Simulation summary

fergusonite LuNbO₄ (C2/c), Nb_{Lu} by r2SCAN with HSE06 band edges (remark: further charges may be stable) → emission width at 300 K (hole capture at charge +1) 0.61 eV
Rb₂GeOSeS (C2/m) by r2SCAN+rVV10 shifted to the HSE06 gap → refractive index at 589 nm (along b) 1.79, refractive index at 589 nm (at 63° from c) 1.90, refractive index at 589 nm (at 24° from a) 2.09
ordered Cd₀.₂Hg₀.₈Se₀.₄Te₀.₆ (C2/m) by GGA-PBEsol → volume 25.5 Å³ per atom
Mg(OH)₂/GaSe van der Waals heterostructure by r2SCAN+rVV10 → binding energy 12.5 meV/Å², spacing 2.49 Å, interface dipole -0.124 eV